Sr3Mn2RuO9 in P-3m1 / r2SCAN+U / electric field gradient Vzz at Mn: -0.02 ×10²¹ V/m² / electric field gradient Vzz at Ru: -0.04 ×10²¹ V/m²